Formula, Symmetry, Functional, Net magnetic moment [μB per atom]
ZnNiGaO₄, C2/c, r2SCAN+U, 0.0